Calculated properties

Na4Ag2VCl8 (I4/mmm) by r2SCAN+rVV10 → cell volume V (Z = 2) 665.7 Å³
LiSbSe2 (R-3m) by PBEsol → cell volume V (hexagonal axes, Z = 3) 268.7 Å³
Li2Nb4O11 (C2/m) by SevenNet-0+D3(BJ) (machine-learned potential) → cell volume V (Z = 2) 457.0 Å³, volume per atom 13.44 Å³
In2SnGeGa2Se6 (Amm2) by PET-OMat-S (machine-learned potential) → cell volume V 587.1 Å³, number of formula units Z 2
AcLaS4 (Cm) by HSE06 → cell volume V 324.6 Å³, number of formula units Z 2, volume per atom 27.05 Å³
CuIn3Sb2S2 (P-4m2) by HSE06 → cell volume V (8 atoms) 222.5 Å³, volume per atom 27.81 Å³
ScFe6Ga6 (Immm) by r2SCAN → cell volume V (26 atoms) 359.8 Å³, volume per atom 13.84 Å³
Rb2Pb(OH)6 (R-3) by r2SCAN+rVV10 → cell volume V (hexagonal axes) 514.8 Å³, number of atoms in the cell 45
ScGaN2 (P4/mmm) by PBEsol → cell volume V 41.89 Å³, number of formula units Z 1, volume per atom 10.47 Å³
PtGe2 (Pnnm) by r2SCAN+rVV10 → cell volume V (Z = 2) 105.0 Å³
Co2PtPd (P4/mmm) by HSE06 (remark: doubtful: the cell isn't fully relaxed) → cell volume V (4 atoms) 56.75 Å³
CsRbMgCd2Te4 (P2_12_12_1) by r2SCAN+rVV10 → cell volume V 1464 Å³, number of atoms in the cell 36
CdGaBiSe (R3m) by LDA → cell volume V (hexagonal axes) 347.9 Å³, number of formula units Z 3
La2ZnGeO2 (P63/mmc) by r2SCAN → cell volume V (12 atoms) 232.6 Å³
MgIrLi2 (F-43m) by r2SCAN → cell volume V (16 atoms) 235.0 Å³
Li2RhCdIn (R-3m) by r2SCAN → cell volume V (hexagonal axes) 502.5 Å³, number of formula units Z 6, volume per atom 16.75 Å³
CuSnBi (R-3m) by r2SCAN → cell volume V (hexagonal axes, Z = 6) 440.8 Å³, volume per atom 24.49 Å³
Ga6AlInSe4S4 (Cm) by PET-MAD-S 1.6+D3(BJ) (machine-learned potential) → cell volume V 752.5 Å³, number of formula units Z 2
Mg2GeSe4 (Pnma) by BLYP → cell volume V 727.2 Å³, number of formula units Z 4
Na4Ti3OsO12 (P21/c) by r2SCAN → cell volume V 435.6 Å³, number of atoms in the cell 40
Ta2Ni4P (P4_2/mnm) by r2SCAN → cell volume V (Z = 2) 182.4 Å³
ZrMnZn3Cu (R3m) by SevenNet-l3i5 (machine-learned potential) → cell volume V (hexagonal axes, 18 atoms) 270.7 Å³, volume per atom 15.04 Å³
In4Sn3O12 (P-1) by r2SCAN → cell volume V 462.8 Å³, number of formula units Z 2
Pb4SSe2Te (Pmmm) by LAK → cell volume V 256.3 Å³, number of atoms in the cell 8